Calculated properties

Ba1 O9 Ti4 [No. 59] by DFT-r2SCAN => separation between the self-trapped electron level and the bottom of the conduction band 0.96 eV, electron self-trapping energy 0.24 eV, Ti-centered electron polaron level depth 0.96 eV
La1 O19 Ta7 [No. 188] by DFT-r2SCAN => separation between the self-trapped electron level and the bottom of the conduction band 0.70 eV, electron self-trapping energy 0.21 eV
Ba1 La4 O15 Ti4 [No. 158] by DFT-r2SCAN => separation between the self-trapped electron level and the bottom of the conduction band 1.22 eV, electron self-trapping energy 0.48 eV